{"compound": "TiMnRu2(110) surface", "space_group": "Fm-3m, No. 225", "method": "r²SCAN", "specific surface energy [J/m^2]": 2.40}
{"compound": "Mo5B3", "space_group": "I4/mcm", "system": "(102) surface", "method": "r²SCAN", "specific surface energy [J/m^2]": 3.09}
{"compound": "CdP4(10-2) surface", "space_group": "P21/c, No. 14", "method": "r²SCAN", "specific surface energy [J/m^2]": 0.70}
{"compound": "Y4ScAg5(110) surface", "space_group": "P4/mmm, No. 123", "system": "slab thickness = 5.0 Å", "method": "PET-OMAD-S (machine-learned potential)", "specific surface energy [J/m^2]": 0.96}
{"compound": "MgIn2GeN4(110) surface", "space_group": "I-42m, No. 121", "method": "r²SCAN", "specific surface energy [J/m^2]": 1.71}
{"compound": "RhAl31Bi16Sb16(30-1) surface", "space_group": "C2, No. 5", "method": "r2SCAN+rVV10", "specific surface energy [J/m^2]": 0.66}
{"compound": "Hf2TeBr2(0001) surface", "space_group": "P63/mmc, No. 194", "method": "r²SCAN", "specific surface energy [J/m^2]": 0.03}
{"compound": "BaMnPF(113) surface", "space_group": "P4/nmm, No. 129", "method": "r²SCAN", "specific surface energy [J/m^2]": 0.87}
{"compound": "K4RuO5", "space_group": "C2", "system": "(110) surface", "method": "r²SCAN", "remark": "may be polar", "specific surface energy [J/m^2]": 0.32}
{"compound": "Nb3AlC(010) surface", "space_group": "Cmcm, No. 63", "system": "Al termination above 2 Nb", "method": "r²SCAN", "specific surface energy [J/m^2]": 2.48}
{"compound": "LaMgRh(100) surface", "space_group": "Pnma, No. 62", "system": "Mg termination above La", "method": "r²SCAN", "specific surface energy [J/m^2]": 0.91}
{"compound": "CdHg2S2Se(010) surface", "space_group": "Cmc21, No. 36", "system": "slab thickness = 7.3 Å", "method": "r2SCAN+SOC", "remark": "doubtful: it includes the strain energy of another functional's geometry", "specific surface energy [J/m^2]": 0.23}
{"compound": "Ta2Se3(010) surface", "space_group": "P21/m, No. 11", "system": "slab thickness = 10.1 Å", "method": "r²SCAN", "specific surface energy [J/m^2]": 0.71}
{"compound": "BaYAgSe2S(001) surface", "space_group": "Cmcm, No. 63", "system": "half a layer of BaAgS termination above Se", "method": "r2SCAN+rVV10", "specific surface energy [J/m^2]": 0.80}
{"compound": "Ti2GeSi", "space_group": "P21/m", "system": "(100) surface, ending in Ti over Ge", "method": "r²SCAN", "specific surface energy [J/m^2]": 1.64}
{"compound": "VS", "space_group": "Pnma", "system": "(010) surface, 9.5 Å film", "method": "MACE-MPA-0 (machine-learned potential)", "specific surface energy [J/m^2]": 1.00}
{"compound": "Bi6MnSe10(0001) surface", "space_group": "R-3m, No. 166", "system": "Se termination above Bi, Se, Bi, Se, Se, Bi and Se", "method": "r2SCAN+rVV10", "specific surface energy [J/m^2]": 0.15}
{"compound": "SrZnBiSb(100) surface", "space_group": "I4/mmm, No. 139", "system": "slab thickness = 6.7 Å", "method": "r2SCAN+SOC", "remark": "doubtful: it includes the strain energy of another functional's geometry", "specific surface energy [J/m^2]": 0.57}
{"compound": "Ca3Ni2Ga4", "space_group": "C2/m", "system": "(010) surface, 4.3 Å film", "method": "DFT-LDA", "remark": "doubtful: it includes the strain energy of another functional's geometry", "specific surface energy [J/m^2]": 1.08}
{"compound": "rock salt ErP(110) surface", "system": "half a layer of ErP termination above ErP", "method": "r²SCAN", "specific surface energy [J/m^2]": 1.34}
{"compound": "TaCo", "space_group": "Cmcm", "system": "(110) surface, 12.7 Å film", "method": "r2SCAN+SOC", "remark": "doubtful: it includes the strain energy of another functional's geometry", "specific surface energy [J/m^2]": 2.79}
{"compound": "Y3Cu2Ga9(031) surface", "space_group": "Immm, No. 71", "method": "r²SCAN", "specific surface energy [J/m^2]": 1.12}
{"compound": "Fe3GaGe2(0001) surface", "space_group": "P6/mmm, No. 191", "method": "r²SCAN", "specific surface energy [J/m^2]": 1.55}
{"compound": "Ta13Nb2(310) surface", "space_group": "P42/mnm, No. 136", "method": "r²SCAN", "specific surface energy [J/m^2]": 2.73}